Calculated properties

HSE06+D3 gives C₁₆H₁₁BrO [No. 14] a unit cell volume of 1230 Å³ and a number of atoms in the cell of 116. PBEsol predicts that NbSbTa₂ [No. 40] has a unit cell volume of 287.5 Å³ and a number of formula units Z of 4. optB88-vdW predicts that Pt₃SSe₂Te₃ [No. 146] has a unit cell volume (hexagonal axes) of 634.7 Å³, a number of formula units Z of 3 and a volume per atom of 23.51 Å³. r²SCAN+rVV10 gives Rb2ZnSe2 [Ibam] a unit cell volume (20 atoms) of 630.0 Å³. PBE predicts that FScSe₃Zn₂ [No. 187] has a unit cell volume of 125.4 Å³, a number of atoms in the cell of 7 and a volume per atom of 17.92 Å³. r²SCAN+D4 predicts that 2H-NbS₂ [No. 194] has a unit cell volume of 118.6 Å³, a number of atoms in the cell of 6 and a volume per atom of 19.76 Å³. r²SCAN predicts that ordered Cs₀.₉₃₇₅Na₀.₀₆₂₅Au [No. 225] has a unit cell volume of 4851 Å³ and a number of atoms in the cell of 128. r²SCAN predicts that AuRb [No. 19] has a unit cell volume (16 atoms) of 548.6 Å³. r²SCAN gives AcTaO4 [Cmc21] a unit cell volume of 341.5 Å³ and a number of atoms in the cell of 24. GFN1-xTB (tight binding) predicts that rhombohedral BN has a unit cell volume (hexagonal axes, Z = 3) of 55.45 Å³. r²SCAN gives Cd₂PtSr₅ [No. 69] a unit cell volume (64 atoms) of 2312 Å³. PBEsol predicts that LiPbCl3 [Pm] has a unit cell volume (Z = 1) of 142.7 Å³ and a volume per atom of 28.55 Å³.